DFT results

[r2SCAN] C49-TiSi2 on InAlAs2(001): interfacial energy = 0.65 J/m2
[r2SCAN] Hf2Si/GaN(0001): interfacial energy = -2.21 J/m2
[r2SCAN] Ti2AlN on 6H-SiC(000-1): interfacial energy = -0.62 J/m2
[r2SCAN] Pd2Si on InP(001): interfacial energy = 0.80 J/m2
[r2SCAN] ZrRu/Ge(001): interfacial energy = 0.80 J/m2
[r2SCAN] TaRu/GaN(000-1): interfacial energy = 0.98 J/m2
[r2SCAN] Na/In2AsP(110): interfacial energy = -0.89 J/m2
[r2SCAN] BaSi/Si(001), with As segregation: interfacial energy = 0.10 J/m2
[r2SCAN] ZrIr2/Ge(110): interfacial energy = 0.36 J/m2
[r2SCAN] NbPtSi on GaAs(001): interfacial energy = 1.42 J/m2
[r2SCAN] MoAl5/CdSe(10-10): interfacial energy = 0.60 J/m2
[r2SCAN] Ni2B/diamond(111): interfacial energy = 3.69 J/m2
[r2SCAN] SrGe/6H-SiC(0001): interfacial energy = 1.89 J/m2
[r2SCAN] NbCr2/AlGaN2(0001): interfacial energy = 0.93 J/m2
[r2SCAN] LaRh3/4H-SiC(0001): interfacial energy = 0.42 J/m2
[r2SCAN] Ti5Si3 on Si(001), with segregated H: interfacial energy = 0.95 J/m2
[r2SCAN] PdCu on AlGaSb2(001): interfacial energy = -0.62 J/m2
[r2SCAN] MoRh3/GaN(10-10): interfacial energy = 2.24 J/m2
[r2SCAN] K on ZnO(0001): interfacial energy = 0.19 J/m2
[r2SCAN] LaC2/CdS(0001): interfacial energy = -2.97 J/m2
[r2SCAN] Mg/c-BN(110): interfacial energy = 3.00 J/m2
[r2SCAN] Zn/InGaAs2(110): interfacial energy = 0.64 J/m2
[r2SCAN] V3Sb on Ge(111): interfacial energy = 1.06 J/m2
[r2SCAN] ZrIr2/3C-SiC(001): interfacial energy = 1.08 J/m2
[r2SCAN] ZrGa2/SiGe(001): interfacial energy = 0.54 J/m2
[r2SCAN] NiSi2/Si(001), with B segregation: interfacial energy = 0.62 J/m2
[r2SCAN] SrVO3/3C-SiC(110): interfacial energy = -0.51 J/m2
[r2SCAN] NbPtSi/GaP(001): interfacial energy = 1.00 J/m2
[r2SCAN] VNi2Ga/ZnS(001): interfacial energy = 0.40 J/m2
[r2SCAN] CaAu5/ZnO(0001): interfacial energy = -0.26 J/m2
[r2SCAN] Ga on BeTe(001): interfacial energy = 0.58 J/m2
[r2SCAN] Gd/ZnS(110): interfacial energy = -4.33 J/m2